DFT results

- Ni3PdPt2 (P4/mmm, tetragonal), double counting: fixed, kelvin: 600: PBEsol+DMFT at 600 K with a fixed double counting magnetic-ion PDOS normalized to the total DOS at the poorer DMFT gap edge (0 when the gap is absent or determined by a wide band) 0.00 %
- SiO2 (R-3m, rhombohedral): r2SCAN+U+rVV10 magnetization M 0.0 Bohr magnetons per atom
- HfPtSi (F-43m, cubic): HSE06 hybrid DFT calculated direct gap Eg^dir 2.81 eV, calculated band-gap energy (incl. SOC) 1.56 eV, calculated minimum direct band gap with spin-orbit coupling 2.88 eV
- Hg3S2Se (Immm, orthorhombic), using the Cd3S2Se cell parameters: HSE06 hybrid DFT minimum optical phonon frequency ω_min at the Γ point (imaginary modes negative) -81.94 cm^-1
- NdFeSi2 (Cmcm): r2SCAN meta-GGA modulus of rigidity (G) 70.7 GPa, elastic modulus 173 GPa, Poisson's coefficient ν 0.22, calculated density 6.00 g/cc, bulk modulus 104 GPa, universal anisotropy 0.17
- C32H16B2Co2O8 (P-1, triclinic): DSH calculated smallest direct gap 4.340 eV
- Ga3PSe3 (Pmn21, orthorhombic): r2SCAN meta-GGA effective hole mass parallel to a 0.34 mₑ, mh* along c 2.1 mₑ
- Na3VOS3 (Cmc21), at 300 K: r2SCAN meta-GGA median speed of heat-carrying phonons 2.3 km/s